AgMg2InS4 (Cm) by r²SCAN -> lattice thermal conductivity κ_L in the c direction at 300 K from the phonon BTE with the r2SCAN functional 1.72 W/m·K
ordered RuSe0.5S1.5 (R-3), temperature: 300 by r²SCAN+rVV10 -> lattice thermal conductivity κ_L in the c direction at 300 K from the phonon BTE with the r2SCAN functional 17.00 W/m·K
α-Al2O3, temperature: 300 by r²SCAN -> lattice thermal conductivity κ_L in the c direction at 300 K from the phonon BTE with the r2SCAN functional 38.81 W/m·K; vs observed: thermal conductivity 35 W/(m K) (α (sapphire), single crystal, along c)